[r2SCAN] SiBr2Cl (C2/m): volume of the unit cell = 557.3 Å³, number of atoms in the cell = 16, volume per atom = 34.83 Å³
[LDA] hexagonal GeSb2Te4 (R-3m): unit cell volume (hexagonal axes) = 629.9 Å³, number of formula units Z = 3